Computed values

Crystal	Case	Functional	Remark	Result
non-crystalline O-Sc (40 at.% Sc, balance O)	Yb<sub>Sc</sub>	HSE06 hybrid DFT	this method failed its lab check; a learned potential made the glass	standard deviation over sites of the transition level above valence band (0/-1) 0.19 eV
non-crystalline O-Si (33.3 at.% Si, balance O)	Mg<sub>i</sub>	HSE06 hybrid DFT	this method failed its lab check; a learned potential made the glass; HSE06 spreads holes too much in silica	standard deviation over sites of the transition level above valence band (+2/+1) 0.38 eV; standard deviation over sites of the transition level above valence band (+1/0) 0.25 eV